| Crystal | Space group | Case | Method | Adsorption energy of whole N2 in RPBE [eV] |
|---|---|---|---|---|
| MnFe5Al2 | P-4m2 | (112) surface | RPBE | -0.42 |